Simulation summary

We ran PET-MAD-S 1.6 (machine-learned potential) on TaNb3As2N2 (Cm) and found that its unit cell volume is 224.6 Å³ and its number of formula units Z is 2. When Au3Sn3Sb (P2_1/m) is calculated with r²SCAN, the conventional cell volume is 355.0 Å³, the number of atoms in the cell is 14 and the volume per atom is 25.36 Å³. When LiSb (P4/mmm) is calculated with LDA, the volume of the unit cell is 40.76 Å³, the number of formula units Z is 1 and the volume per atom is 20.38 Å³. When PdIrGe2 (Pmc21) is calculated with r²SCAN+rVV10, the unit cell volume is 125.4 Å³ and the number of atoms in the cell is 8. We ran r²SCAN on MnFeCoNi (F-43m) and found that its volume of the unit cell (16 atoms) is 190.9 Å³. When Cd2SnSe2S2 (Fmm2) is calculated with PBEsol, the unit cell volume (28 atoms) is 760.5 Å³ and the volume per atom is 27.16 Å³. When Ca3SeTe2 (P-3m1) is calculated with MACE-MPA-0 (machine-learned potential), the conventional cell volume (Z = 1) is 183.7 Å³. We ran OFR2 on Ti3Al5 (Fmm2) and found that its cell volume is 514.8 Å³ and its number of atoms in the cell is 32. When SrPt2CuGa4 (R-3m) is calculated with r²SCAN, the volume of the conventional unit cell (hexagonal axes, 24 atoms) is 437.5 Å³ and the volume per atom is 18.23 Å³. We ran r²SCAN on GeSnSTe (P4/mmm) and found that its volume of the conventional unit cell is 105.6 Å³ and its number of formula units Z is 1. We ran SevenNet-l3i5 (machine-learned potential) on Y8FeSb3Se4 (R-3m) and found that its cell volume (hexagonal axes, Z = 3) is 1298 Å³ and its volume per atom is 27.04 Å³. When LaRh (Cmcm) is calculated with BLYP, the unit-cell volume (8 atoms) is 204.0 Å³.